Computed values

According to DFT-LDA, WO2F in P4/mmm has a unit cell volume (4 atoms) of 56.55 Å³ and a volume per atom of 14.14 Å³.